First-principles data

orthorhombic GeTe<sub>3</sub>Tl<sub>2</sub> in Pnma, No. 62, temperature: 800 / PET-MAD, by classical dynamics at 300 K / linear thermal expansion coefficient at 300 K from molecular dynamics with a universal interatomic potential 30.2 ppm/°C
rhombohedral Al<sub>3</sub>FeO<sub>6</sub> in R3, No. 146, temperature: 1600 / PET-OMat, by classical dynamics at 300 K / linear thermal expansion coefficient at 300 K from molecular dynamics with a universal interatomic potential 10.1 ppm/°C